Calculated properties

Formula; Space group; Method; Result
SrScPt2; R-3m, rhombohedral; r2SCAN; "Sc NQCC (absolute value) 35.3 MHz; highest pure quadrupole resonance frequency of scandium 7.57 MHz"
CaGa2Br4; C2/m, monoclinic; r²SCAN+rVV10; "Ga NQCC (absolute value) 8.83 MHz; highest pure quadrupole resonance frequency of gallium 4.52 MHz"
RbNaAgP; P21/m, monoclinic; r²SCAN+rVV10; "Na NQCC (absolute value) 3.63 MHz; highest pure quadrupole resonance frequency of sodium 1.83 MHz; principal component of the electric field gradient at the silver site -21.7 ×10²¹ V/m²; ηQ(Ag) 0.28; principal component of the electric field gradient at the phosphorus site -2.63 ×10²¹ V/m²; ηQ(P) 0.61"
CsBiSnSe4; P21/m; r²SCAN+rVV10; "Bi NQCC (absolute value) 160 MHz; highest pure quadrupole resonance frequency of bismuth 25.0 MHz; principal component of the electric field gradient at the tin site -6.12 ×10²¹ V/m²; ηQ(Sn) 0.86"